DFT results

Task: estimate the r2SCAN+SOC result for a neutral In-site vacancy (site 2 of 2) in AgCuIn$_{4}$ (Cccm) (36-atom cell).
Answer: electronic density of states near the Fermi level (within about 0.4 eV) 0.339 states/eV per atom

Task: estimate the SOGGA result for neutral In on the Ni site (next to 8 In and 3 Ni) in Ni$_{5}$AgIn$_{9}$ (P31m) (30-atom cell).
Answer: electronic density of states near the Fermi level (within about 0.4 eV) 0.286 states/eV per atom

Task: estimate the r2SCAN+SOC result for neutral Ta on the Hf site (3-fold site) in Hf$_{2}$Ta$_{2}$C$_{3}$ (R3m) (28-atom cell) (remark: doubtful: the average over energy may be far from the value at the Fermi level itself, and can even change the other way).
Answer: electronic density of states near the Fermi level (within about 0.4 eV) 0.371 states/eV per atom

Q: What does HSE06 give for a neutral Ca-site vacancy (12-fold site) in Ca$_{4}$Cu (Pm$\bar{3}$m) (40-atom cell)?
A: The electronic density of states near the Fermi level (within about 0.4 eV) is 0.779 states/eV per atom.

Task: estimate the mBEEF result for Co$_{2}$BiSbO$_{8}$ (Immm).
Answer: electronic density of states near the Fermi level (within about 0.4 eV) 0.231 states/eV per atom

Task: estimate the HSE06 result for Sc$_{4}$ZrAg$_{3}$ (P4/mmm).
Answer: electronic density of states near the Fermi level (within about 0.4 eV) 0.765 states/eV per atom

Q: What does r2SCAN-L give for C$_{8}$H$_{6}$N$_{2}$O$_{2}$Te$_{4}$ (P$\bar{1}$) (+1.5% biaxial strain in the (010) plane)?
A: The electronic density of states near the Fermi level (within about 0.4 eV) is 0.097 states/eV per atom.

Q: What does r2SCAN+rVV10 give for Al at the Si position in LaCu$_{2}$GeSi (I4mm) (1 in 5)?
A: The electronic density of states near the Fermi level (within about 0.4 eV) is 0.301 states/eV per atom.

Task: estimate the LDA result for Co$_{6}$NiTa$_{2}$Sn$_{2}$ (P3m1).
Answer: electronic density of states near the Fermi level (within about 0.4 eV) 1.119 states/eV per atom

Q: What does PBEsol+SOC give for HfNbMn$_{2}$ (P4/mmm)?
A: The electronic density of states near the Fermi level (within about 0.4 eV) is 0.864 states/eV per atom, the maximum local spin moment is 0.357 μ_B and the maximum absolute local orbital moment is 0.008 μ_B.